Simulation summary

| crystal | space group | system | theory | remark | result |
|---|---|---|---|---|---|
| SmNdGeI2 | P3m1, trigonal | - | r2SCAN+rVV10 | - | VB1–VB2 splitting 0.00 eV |
| PdRhY2 | P4/mmm, tetragonal | - | r2SCAN | - | spectral reflectance R(λ) at 450 nm 40 %; spectral reflectance R(λ) at 550 nm 41 %; spectral reflectance R(λ) at 633 nm 55 %; spectral reflectance R(λ) at 650 nm 58 % |
| C17H17N3O2 | P-1, triclinic | - | r2SCAN+rVV10 | - | number of electrons in occupied 2p states per C atom 2.8; band center ε_2p − E_VBM of occupied C states -5.62 eV; number of electrons in occupied 1s states per H atom 0.7; band center ε_1s − E_VBM of occupied H states -6.39 eV; number of electrons in occupied 2p states per O atom 4.3; band center ε_2p − E_VBM of occupied O states -4.67 eV |
| ReTlBr6 | C2/c, monoclinic | - | HSE06 | - | theoretical band gap in one spin channel 1.59 eV |
| F-43m ZnTe(111)B on Fm-3m Li2Se(111), fit 3 | - | - | r2SCAN+rVV10 with HSE06 band edges | - | VBO (ZnTe − Li2Se) 0.688 eV; CBO (ZnTe − Li2Se) -0.954 eV |
| PbGaNpO5 | C2/c | - | HSE06 | - | theoretical electronic band gap 2.90 eV |
| RuSbS | P21, monoclinic | - | r2SCAN+rVV10 | - | compression modulus 142 GPa |
| amorphous Sb11Te59Se30 | - | - | r2SCAN+rVV10 | a learned potential made the glass; this method failed its lab check; its conductivities tend to be low | kAF (T = 100 K) 0.140 W/m·K; kAF (T = 150 K) 0.145 W/m·K; kAF (T = 200 K) 0.146 W/m·K; kAF (T = 250 K) 0.147 W/m·K; kAF (T = 400 K) 0.148 W/m·K; kAF (T = 500 K) 0.149 W/m·K |
| ScPS | P4/nmm, tetragonal | - | r2SCAN | - | shortest P–P bond length 2.49 angstrom; shortest Sc–S distance 2.61 angstrom |
| Mn6WTi5 | Cmmm, orthorhombic | - | r2SCAN | - | site-projected magnetic moment of W -0.48 μ_B |
| Au4Pd3Hf2 | C2/m, monoclinic | - | r2SCAN | - | interband part of Im ε(ω) at a photon energy of 0.5 eV 47; interband part of Im ε(ω) at a photon energy of 0.75 eV 35; interband part of Im ε(ω) at a photon energy of 1 eV 25; interband part of Im ε(ω) at a photon energy of 1.25 eV 19; interband part of Im ε(ω) at a photon energy of 1.5 eV 21; interband part of Im ε(ω) at a photon energy of 2 eV 20 |
| Ga2RaAs2O7 | R32, rhombohedral | - | r2SCAN | - | distance to the convex hull 0.0 meV atom⁻¹; E_coh 4.74 eV atom⁻¹; calculated density 4.87 g cm⁻³; formation energy E_f calculated with spin–orbit coupling (SOC) -2.004 eV atom⁻¹ |
| Ca3Si2P4 | P21/c, monoclinic | for T = 600 K | r2SCAN | - | frequency at 50% cumulative lattice thermal conductivity for 100 nm grains 78 1/cm; frequency at 90% cumulative lattice thermal conductivity for 100 nm grains 166 1/cm |
| Be4TeO7 | F-43m, cubic | holes | r2SCAN with spin–orbit coupling | - | (PF/τ)_max (300 K) 27 ×10¹⁰ W/(m K² s); (PF/τ)_max (600 K) 43 ×10¹⁰ W/(m K² s); (PF/τ)_max (900 K) 47 ×10¹⁰ W/(m K² s) |
| LaB3O6 | C2/c | - | GW (G₀W₀@r2SCAN) | - | theoretical electronic band gap 8.83 eV |
| junction between β-Al1.25In0.25Ga0.5O3 and β-Al0.75In0.5Ga0.75O3 grown on β-Ga2O3(010) | - | - | a dielectric-dependent hybrid with spin–orbit coupling | this method failed a lab check: barrier for holes | VBO (β-Al1.25In0.25Ga0.5O3 − β-Al0.75In0.5Ga0.75O3) -0.170 eV |
| TmNa2RbF6 | R3, rhombohedral | O_F, Wyck. 9b, frac. coords. 0.01 0.34 0.13 | r2SCAN with HSE06 band edges | - | emission linewidth at 300 K for hole capture by the -1 charge state 0.78 eV |
| InCa6N5 | P63/mcm, hexagonal | - | HSE06 | - | theoretical electronic band gap 1.52 eV |
| Fe11Si5 | Pm-3m, cubic | substitutional vanadium impurity at the Si site (site 1 of 3), 10% V-doped | r2SCAN | doubtful: the cell isn't fully relaxed | electronic DOS in a window of about ±0.4 eV centered on the Fermi energy 0.756 states/eV per atom; spin polarisation in the vicinity of the Fermi level -24.57 %; net spin magnetic moment per cell 38.28 μ_B; maximum atom-resolved spin moment 2.712 μ_B |
| Ga2Pd5Ba | Immm, orthorhombic | - | r2SCAN | - | abs(CQ) for Ga 18.3 MHz; highest nuclear quadrupole resonance frequency of gallium 10.1 MHz |
| AlAgMg14 | P4/mmm, tetragonal | - | r2SCAN | - | enthalpy of formation 0.00 eV atom⁻¹ |
| RuY3Ba | P63/mmc, hexagonal | neutral V_Ba, 30-atom simulation cell | PBEsol | - | electronic DOS in a window of about ±0.4 eV centered on the Fermi energy 0.964 states/eV per atom |
| In4Sr2Ba3 | P-3m1, trigonal | - | r2SCAN | - | compression modulus 21 GPa |
| Sc3NS2 | P-3m1 | - | r2SCAN | - | C11 240 GPa; C12 70.0 GPa; C13 82.0 GPa; C33 219 GPa; C44 103 GPa; C14 17.9 GPa |
| Ga2SrP2 | P63/mmc, hexagonal | for T = 600 K | r2SCAN | - | a-axis lattice thermal conductivity 5.5 W/m·K; lattice thermal conductivity along [010] 5.5 W/m·K; κph ∥ c 3.6 W/m·K |
| brownmillerite-type dicalcium aluminate | - | Cr_Al, site at 0 0 0.49, multiplicity 4, Wyckoff letter a | r2SCAN with HSE06 band edges | further charges may be stable | charge-state transition level (2+/+) referenced to the VBM 0.29 eV; charge-state transition level (2+/+) under the CBM 5.01 eV; charge-state transition level (+/0) referenced to the VBM 1.50 eV; charge-state transition level (+/0) under the CBM 3.80 eV; charge-state transition level (0/−) referenced to the VBM 4.49 eV; charge-state transition level (0/−) under the CBM 0.81 eV |
| AlMg2AgSe4 | I-42m, tetragonal | Cr_Mg | r2SCAN+rVV10 with HSE06 band edges | - | ZPL position for electron capture by a center of charge +1 2.01 eV; lattice relaxation energy for electron capture by the +1 charge state 0.31 eV; mean phonon energy ħω for electron capture at q = +1 30 meV; S (Huang–Rhys, lower bound) for e⁻ capture at q = +1 10.5; classical electron capture barrier for charge state +1 2.28 eV; emission peak energy for radiative electron capture in charge state +1 1.70 eV |
| Ag2Ti4O9 | C2/m | Ti on Ag's site, site 4i at 0.02 0 0.38, in equilibrium with the phases into which the crystal would decompose | r2SCAN with HSE06 band edges | further charges may be stable | formation energy (charge +2, Fermi level at VBM) 2.50 eV; formation energy (charge +1, Fermi level at VBM) 5.28 eV; formation energy (charge 0, Fermi level at VBM) 7.87 eV |
| LaMgAg | P-62m | (0001) surface, ending in La3Ag over Mg3Ag2 and, on the other side, ending in Mg3Ag2 over La3Ag | r2SCAN | - | mean surface excess energy per unit area 0.93 J/m²; directionally averaged mean tensile surface stress f 0.8 N/m |
| In2PSb | Cm | (010) surface, 8.8 Å film | HSE06 | - | CBM depth below vacuum 3.63 eV |
| Al4PtSi (10-10) | R-3m, rhombohedral | 6.1-Å-thick slab | N12 | - | work function 4.08 eV |
| Al4Pd3ScLa2 | P-4m2, tetragonal | - | r2SCAN | - | electric field gradient Vzz at La 9.59 ×10²¹ V/m²; asymmetry parameter of the electric field gradient at La 0.91; abs(CQ) for La 47.8 MHz; highest nuclear quadrupole resonance frequency of lanthanum 9.32 MHz; electric field gradient Vzz at Sc -0.80 ×10²¹ V/m²; asymmetry parameter of the electric field gradient at Sc 0.00 |